Computed values

Al2SiN3 (#58) by r2SCAN → unit cell volume (Z = 4) 267.6 Å³
CaCdSn (#194) by r2SCAN → conventional cell volume (Z = 2) 163.0 Å³
WTiCN (P-3m1) by PBEsol → unit cell volume 80.90 Å³, number of atoms in the cell 8
HfAu (P4/nmm) by revPBE → volume of the unit cell 80.00 Å³, number of atoms in the cell 4
KH (Fm-3m) by PET-OMat-S+D3(BJ) (machine-learned potential) → volume of the unit cell (8 atoms) 174.1 Å³, volume per atom 21.77 Å³
SrCu2SiS3Se (#1) by r2SCAN0+SOC → unit-cell volume 170.5 Å³, number of atoms in the cell 8
YScIn2N4 (#166) by r2SCAN → unit-cell volume (hexagonal axes, Z = 3) 308.1 Å³
MgHg2Se3 (#8) by r2SCAN → volume of the unit cell (24 atoms) 681.9 Å³
Ba4Pt (P2/m) by r2SCAN → volume of the conventional unit cell 271.4 Å³, number of atoms in the cell 5
PaFeC2 (Amm2) by r2SCAN → cell volume (Z = 2) 98.00 Å³
SnSi3 (#51) by GFN1-xTB (tight binding) → unit-cell volume 194.4 Å³, number of formula units Z 2
Ti2CSe (#194) by r2SCAN → unit cell volume 107.4 Å³, number of formula units Z 2, volume per atom 13.42 Å³
NiS (#84) by PBE → unit cell volume 234.9 Å³, number of formula units Z 8, volume per atom 14.68 Å³
Sc2NiAl (#123) by MS0 → volume of the unit cell 70.20 Å³, number of atoms in the cell 4
Ba4PtAg (#12) by BEEF-vdW → volume of the unit cell (12 atoms) 603.7 Å³
Na3H3Se2S (P3m1) by r2SCAN → unit cell volume 166.9 Å³, number of formula units Z 1
PtNiCuAl2 (Cm) by PBEsol → volume of the unit cell (10 atoms) 142.7 Å³
Heusler MgPd2In by r2SCAN-L → conventional cell volume 269.8 Å³, number of atoms in the cell 16
cristobalite-type AlPO4 (I-4) by GAM → cell volume V 188.5 Å³, number of atoms in the cell 12
InGa5AlSb7 (#160) by PBEsol → cell volume (hexagonal axes, Z = 3) 1238 Å³
TiSnO4 (#65) by r2SCAN → volume of the conventional unit cell 405.0 Å³, number of atoms in the cell 36
Hf2SiN4 (#9) by MACE-MPA-0 (machine-learned potential) → unit-cell volume (Z = 4) 327.2 Å³
ordered Zr0.5Ti0.5O2 (#12) by PBEsol → volume of the conventional unit cell (24 atoms) 308.5 Å³
BGaAs2 (#115) by PBE → volume of the unit cell 74.42 Å³, number of formula units Z 1
Cs2BiGaBr6 (#225) by r2SCAN+rVV10 → cell volume 1487 Å³, number of formula units Z 4
ideal β-cristobalite GeO2 (#227) by PBEsol → conventional cell volume 502.1 Å³, number of formula units Z 8
V2Sb (#139) by r2SCAN → volume of the conventional unit cell (Z = 2) 94.03 Å³
YScInN3 (#156) by PBEsol → volume of the unit cell 75.77 Å³, number of formula units Z 1, volume per atom 12.63 Å³
WC-type NbN (#187) by r2SCAN → cell volume V 21.72 Å³, number of formula units Z 1, volume per atom 10.86 Å³
Ba2Mg4NiPt (#6) by r2SCAN → unit-cell volume 635.3 Å³, number of atoms in the cell 24, volume per atom 26.47 Å³
sulvanite Cu3TaS4 by HSE06 → unit cell volume (8 atoms) 173.7 Å³, volume per atom 21.71 Å³
InGa2As3 (#119) by SG4 → conventional cell volume (12 atoms) 292.1 Å³